ordered Si0.5Ge0.125Sn0.375 [Cmm2, orthorhombic], under biaxial strain of +1.5% in the (001) plane
functional: HSE06
cell volume per atom: 25.9 Å3/atom